Computed values

| Crystal | Symmetry | Functional | Bulk modulus B_0 [GPa] |
|---|---|---|---|
| Sc6Hg2N | Fm-3m, No. 225 | DFT-PBEsol | 90 |